Task: estimate the r2SCAN result for LaB3O6 (lanthanum metaborate) (C2/c, no. 15) (calculated at 600 K).
Answer: median group velocity of heat-carrying phonons along the direction of lowest thermal conductivity 2.4 km s⁻¹ and median phonon lifetime (heat-carrying modes, minimum-κ direction) 2.6 ps

Task: estimate the r2SCAN result for K2ZrB2O6 (R-3m, no. 166) (calculated at 300 K).
Answer: median heat-carrier speed in the most thermally conductive direction 2.4 km s⁻¹ and median relaxation time of heat-carrying phonons along the highest-κ direction 2.9 ps